Simulation summary

Cr2CSn (space group P63/mmc)
functional: r2SCAN
remark: doubtful: the run may have ended in a false, metastable or unconverged electronic or spin state; another spin order may be lower
net magnetic moment: 2.86 μB per formula unit

CuGeF₆ (space group R3̄)
functional: r2SCAN
remark: another spin order may be lower
net magnetic moment: 1.00 μB per formula unit

Ti-Ru compound Ti₅Ru₄ (space group P3̄m1)
functional: r2SCAN
net magnetic moment: 0.00 μB per formula unit

SrSiN₂ (space group P2₁/c)
functional: r2SCAN
net magnetic moment: 0.00 μB per formula unit

AlTi4N3 (space group P63/mmc)
functional: r2SCAN
net magnetic moment: 0.00 μB per formula unit

KNaPbBr4 (space group Imma)
functional: r2SCAN
net magnetic moment: 0.00 μB per formula unit

MoC (space group I41md)
functional: r2SCAN
net magnetic moment: 0.00 μB per formula unit

BaSrHfZrO₆ (space group F4̄3m)
functional: HSE06
net magnetic moment: 0.00 μB per formula unit